Computed values

We ran r²SCAN+rVV10 on K3La3HfS8 (R-3m) and found that its mean Bader atomic volume of potassium is 21.6 Å^3, its mean Bader atomic volume of lanthanum is 21.5 Å^3, its mean Bader atomic volume of hafnium is 12.7 Å^3 and its mean Bader atomic volume of sulfur is 34.7 Å^3.

We ran r²SCAN+rVV10 on BiSn3Te4 (R-3m) and found that its unscreened plasma energy of the conduction electrons is 4.61 eV, its minimum unscreened ħω_p over polarizations is 3.37 eV, its lowest-energy plasmon is 6.57 eV, its plasmonic quality factor −ε1/ε2 at 633 nm is 0.89, its solar-weighted absorptance of an optically thick sample is 28 % and its light transmittance τv of a 10 nm layer is 14 %.

We ran r²SCAN+rVV10 on amorphous Ge48Te37S15 (remark: a learned potential made the glass; this method failed its lab check; its conductivities tend to be low) and found that its Allen–Feldman thermal conductivity κAF at T = 100 K is 0.163 W m⁻¹ K⁻¹, its Allen–Feldman thermal conductivity κAF at T = 150 K is 0.172 W m⁻¹ K⁻¹, its Allen–Feldman thermal conductivity κAF at T = 200 K is 0.176 W m⁻¹ K⁻¹, its Allen–Feldman thermal conductivity κAF at T = 250 K is 0.178 W m⁻¹ K⁻¹, its Allen–Feldman thermal conductivity κAF at T = 400 K is 0.180 W m⁻¹ K⁻¹ and its Allen–Feldman thermal conductivity κAF at T = 500 K is 0.181 W m⁻¹ K⁻¹.

When a Ga-for-Au substitution in Au₁₂Ge (Im-3) (1/24 substitution) is calculated with DFT (r2SCAN), the unit cell dimension a is 7.741 Å, the average of the 11 shortest interatomic distances from the doping site is 2.913 Å and the atomic volume change ΔΩ/Ω0 is -0.286 %.

When SmYS₂Br₂ (Pmm2) is calculated with r²SCAN+rVV10 (remark: 4f levels left out), the energy above the convex hull is 29 meV/atom and the volumetric mass density is 4.31 g/cm³.

When Bi₂S₂Se (R-3m) (under uniaxial strain of +1.6% in the [1-100] direction, other dimensions fixed) is calculated with rVV10, the strain energy is 1.874 meV/atom and the uniaxial stress (tension positive) is 1.327 GPa.

When Ta2FeMo2Ni (C2/m) is calculated with DFT (r2SCAN), the mean nearest-neighbour distance is 2.614 Å, the unit cell dimension a is 8.513 Å, the unit cell dimension b is 4.954 Å, the unit cell dimension c is 5.025 Å, the interaxial angle β in the conventional cell is 123.6 deg and the average distance from Fe to its 6 nearest neighbors is 2.479 Å.

We ran DFT (r2SCAN) on La₂MnTiS₆ (P2₁/c) and found that its magnetization M is 0.0 μB per atom.

When Ag5InGa2 (Immm) is calculated with DFT (r2SCAN), the CIE 1976 lightness is 91, the color coordinate a* is 0.00, the b* (CIELAB color) is 1 and the C* value in CIELAB color space is 1.

We ran DFT (r2SCAN) on the 151Eu Mössbauer spectrum of NaEuAg₂In₄ (Amm2) and found that its Eu IS vs. EuF₃ is -9.8 mm/s, its quadrupole coupling eQV_zz at the Eu site is 8.95 mm/s, its Eu-site Vzz is 7.12 ×10²¹ V/m² and its (Vxx − Vyy)/Vzz at the Eu site is 0.14.

We ran r²SCAN+rVV10 on Nb₂Se(001) on cubic C(110) and found that its d_min (film–substrate) is 2.10 Å.

We ran r²SCAN+rVV10 on the interface between Ti(0001) and V-terminated V₃Si(111) and found that its separation work is 4.33 J/m², its Wad (capped at 2γ_metal) is 4.33 J/m², its contact angle (CA) is 37 deg and its interlayer distance at the interface is 1.82 Å.